Computed values

AM05 run on Cu₂CdTiS₄ (space group #121) finished: unit cell volume = 317.8 Å³, number of atoms in the cell = 16
DFT (PBEsol) run on LaTiO3 (space group P3m1) finished: unit cell volume = 64.39 Å³, number of formula units Z = 1, volume per atom = 12.88 Å³
DFT (PBEsol) run on FeRh5 (space group P2/m) finished: unit cell volume (Z = 1) = 79.26 Å³, volume per atom = 13.21 Å³
DFT (PBE) run on Sb₂O₃ (space group #164) finished: unit cell volume = 506.8 Å³, number of formula units Z = 4
r²SCAN+rVV10 run on C₁₇H₁₃N₃OS (space group #11) finished: unit cell volume (Z = 2) = 701.4 Å³
DFT (PBEsol) run on YCoGa₅ (space group #123) finished: unit cell volume = 116.4 Å³, number of formula units Z = 1
DFT (PBE) run on ordered Si₀.₅Sn₀.₅ (space group #44) finished: unit cell volume = 235.4 Å³, number of atoms in the cell = 8
r2SCAN meta-GGA run on ordered Cd₀.₂₅Zn₀.₇₅Se (space group #115) finished: unit cell volume (8 atoms) = 192.2 Å³
r²SCAN+rVV10 run on CoGeMoSe₆ (space group #1) finished: unit cell volume = 1652 Å³, number of atoms in the cell = 72
r2SCAN meta-GGA run on La₂Pd₄Zn₃Sn (space group #115) finished: unit cell volume = 202.4 Å³, number of atoms in the cell = 10
PET-OMat-S (machine-learned potential) run on Cu₂O (space group #224) finished: unit cell volume (6 atoms) = 78.56 Å³
r2SCAN meta-GGA run on ZrVRu2 (space group Fm-3m) finished: unit cell volume = 244.6 Å³, number of atoms in the cell = 16, volume per atom = 15.29 Å³
MACE-MPA-0 (machine-learned potential) run on alpha-Sr2VO4 (space group I4/mmm) finished: unit cell volume = 192.4 Å³, number of atoms in the cell = 14
rigid-ion Morse (force field) run on MgZnO₂ (space group #156) finished: unit cell volume = 47.37 Å³, number of formula units Z = 1, volume per atom = 11.84 Å³
r2SCAN meta-GGA run on Hg₃Mg₃SeTe₅ (space group #156) finished: unit cell volume = 401.0 Å³, number of atoms in the cell = 12, volume per atom = 33.42 Å³
r²SCAN+U run on NiAsO3 (space group R3) finished: unit cell volume (hexagonal axes, Z = 6) = 310.5 Å³, volume per atom = 10.35 Å³
DFT (PBE) run on Ca₂PbO₄ (space group #55) finished: unit cell volume = 200.3 Å³, number of formula units Z = 2, volume per atom = 14.31 Å³
DFT-LDA run on Hf₂ZrSe₆ (space group #148) finished: unit cell volume (hexagonal axes, Z = 3) = 630.2 Å³
HSE06 hybrid DFT run on Zr₂Mg (space group #139) finished: unit cell volume (Z = 2) = 141.0 Å³
r2SCAN meta-GGA run on SrCrSnAs₂ (space group #57) finished: unit cell volume (80 atoms) = 1970 Å³, volume per atom = 24.63 Å³
TM run on SrLaAl₂Si₂ (space group #164) finished: unit cell volume (Z = 1) = 138.9 Å³
r2SCAN meta-GGA run on Hf₃Pt₄Sb₄ (space group #215) finished: unit cell volume (11 atoms) = 252.9 Å³
r2SCAN meta-GGA run on ordered Hf₁.₅Zr₀.₅NbAl (space group #47) finished: unit cell volume = 155.6 Å³, number of atoms in the cell = 8, volume per atom = 19.45 Å³
r2SCAN meta-GGA run on ZnInAsSe (space group #24) finished: unit cell volume (16 atoms) = 410.9 Å³, volume per atom = 25.68 Å³